DFT results

MgHf6B8C3 (space group P-3m1), partner: Cu(001) by r2SCAN+rVV10 -> interfacial adhesion work W_adh with Cu(001) at the r²SCAN+rVV10 level 6.05 J m-2, wetting ratio W_ad/2γ with Cu(001) (r²SCAN+rVV10) 1.48